DFT results

compound, space group, method, remark, result
CsAgZrTe3, #63, DFT (PBE), -, conventional cell volume (Z = 4) 832.3 Å³
ScTa5, #189, r2SCAN meta-GGA, -, conventional cell volume (6 atoms) 115.0 Å³
In2TeS, #69, r2SCAN meta-GGA, -, conventional cell volume 965.7 Å³; number of formula units Z 8; volume per atom 30.18 Å³
CoMn, #221, DFT (PBEsol), -, conventional cell volume (Z = 1) 22.19 Å³; volume per atom 11.09 Å³
NbRuAs, F-43m, DFT (PBEsol), -, conventional cell volume 205.4 Å³; number of atoms in the cell 12
BPSe4, I-4, r2SCAN meta-GGA, -, conventional cell volume (12 atoms) 277.9 Å³; volume per atom 23.16 Å³
ThPd2H2, P6/mmm, DFT (PBEsol), -, conventional cell volume (5 atoms) 65.98 Å³
AgCuZnGeTe4, I-4, r2SCAN meta-GGA, -, conventional cell volume 460.8 Å³; number of atoms in the cell 16; volume per atom 28.80 Å³
TlAcSnCl6, #102, r2SCAN+rVV10, -, conventional cell volume (Z = 2) 635.8 Å³
LaZnAsN, R3m, HSEsol+SOC, -, conventional cell volume (hexagonal axes) 245.0 Å³; number of formula units Z 3
monoclinic CoGe, -, DFT (PBEsol), -, conventional cell volume (Z = 8) 205.1 Å³; volume per atom 12.82 Å³
CsKCoO3, #63, r2SCAN+U, -, conventional cell volume (24 atoms) 417.1 Å³; volume per atom 17.38 Å³
B1 LiCl, -, r2SCAN meta-GGA, -, conventional cell volume 133.6 Å³; number of formula units Z 4; volume per atom 16.70 Å³
Cu2InSb2, #164, OFR2, -, conventional cell volume (Z = 1) 108.6 Å³
SrSiVBiO8, #143, HSE06 hybrid DFT, -, conventional cell volume 162.6 Å³; number of formula units Z 1
SrLaScSiO6, R3, r2SCAN meta-GGA, -, conventional cell volume (hexagonal axes) 343.8 Å³; number of atoms in the cell 30
Ga7AlN5As3, #156, SOGGA, -, conventional cell volume (16 atoms) 237.7 Å³
MnGe4, Im-3m, r2SCAN meta-GGA, doubtful, conventional cell volume (10 atoms) 188.0 Å³; volume per atom 18.80 Å³
CoPt, #194, DFT-LDA, -, conventional cell volume 51.01 Å³; number of atoms in the cell 4
CuCrSe2, #160, r2SCAN meta-GGA, -, conventional cell volume (hexagonal axes) 229.1 Å³; number of atoms in the cell 12
Li4UO5, I4/m, PBEsol+SOC, -, conventional cell volume (20 atoms) 196.4 Å³
Ni2FeCl6, P-31m, DFT (PBE), -, conventional cell volume (9 atoms) 217.3 Å³
Ni2Ga6B4O17, #8, PBE+U, -, conventional cell volume (Z = 2) 718.6 Å³; volume per atom 12.39 Å³
Sn2GeSi3N8, #6, DFT (PBE), -, conventional cell volume 177.0 Å³; number of formula units Z 1; volume per atom 12.65 Å³